1. AgAsSe<sub>2</sub> (R-3m): r²SCAN+rVV10 unit cell volume (hexagonal axes) 253.1 Å³, number of formula units Z 3
2. SiO<sub>2</sub> (silicon(IV) oxide) (C2/m): r²SCAN+rVV10 volume of the conventional unit cell (72 atoms) 1300 Å³
3. LaLiOS (P4/nmm): DFT (PBEsol) volume of the conventional unit cell (8 atoms) 136.2 Å³, volume per atom 17.03 Å³
4. MgZn4CuO6 (P3m1): DFT (PBE) conventional cell volume 146.5 Å³, number of atoms in the cell 12
5. triclinic cupric tungstate: DFT-LDA unit-cell volume (Z = 2) 126.6 Å³
6. Mg<sub>2</sub>AsN<sub>3</sub> (Cmce): DFT (PBEsol) unit-cell volume 545.4 Å³, number of formula units Z 8, volume per atom 11.36 Å³
7. Hf2Sn (I4/mcm): r²SCAN+SOC conventional cell volume (12 atoms) 264.3 Å³
8. Pd<sub>5</sub>S<sub>2</sub> (C2/c): r2SCAN meta-GGA volume of the unit cell 426.7 Å³, number of formula units Z 4
9. SrAlSn (P-6m2): DFT (PBEsol) unit cell volume 84.68 Å³, number of atoms in the cell 3, volume per atom 28.23 Å³
10. V2ZrSnH2 (Pmm2): DFT (PBEsol) unit cell volume (Z = 1) 72.00 Å³
11. Ti2RhPt (P4/mmm): r2SCAN meta-GGA unit cell volume (4 atoms) 60.24 Å³
12. Ni4InSn2Sb (I4/mmm): SOGGA11 unit cell volume 306.1 Å³, number of atoms in the cell 16
13. Au7In2Ga2 (C2/m): r2SCAN meta-GGA unit-cell volume (Z = 2) 439.1 Å³
14. hcp elemental potassium (P6<sub>3</sub>/mmc): r²SCAN-L cell volume V (2 atoms) 145.1 Å³
15. Pb<sub>2</sub>SeTe (P3m1): DFT (PBE) volume of the unit cell 164.3 Å³, number of formula units Z 1, volume per atom 41.07 Å³
16. Sc<sub>5</sub>PdAu<sub>4</sub> (P4/mmm): r2SCAN meta-GGA unit-cell volume (10 atoms) 190.9 Å³, volume per atom 19.09 Å³
17. PtF<sub>4</sub> (platinum(IV) fluoride) (Fdd2): PET-OMat-S+D3(BJ) (machine-learned potential) unit cell volume (40 atoms) 519.8 Å³
18. PbSe (lead monoselenide) (P3m1): DFT-LDA cell volume V (Z = 1) 56.29 Å³
19. TaWN<sub>2</sub> (P-6m2): DFT (PBE) unit cell volume (Z = 1) 42.48 Å³
20. HfPdSi (Pnma): DFT (PBEsol) unit cell volume (Z = 4) 189.8 Å³
21. Pd<sub>4</sub>Au<sub>5</sub> (C2/m): r2SCAN meta-GGA (remark: doubtful: two programs disagree under PBEsol) cell volume 294.6 Å³, number of atoms in the cell 18, volume per atom 16.37 Å³
22. InGa<sub>5</sub>Bi<sub>6</sub> (P3m1): r2SCAN meta-GGA volume of the unit cell (12 atoms) 397.7 Å³
23. Y<sub>3</sub>ScGa<sub>2</sub>Se<sub>6</sub> (Cm): MACE-MPA-0 (machine-learned potential) unit cell volume (Z = 2) 589.5 Å³
24. Cs<sub>2</sub>NbBr<sub>6</sub> (Fm-3m): r²SCAN+rVV10 unit cell volume 1221 Å³, number of formula units Z 4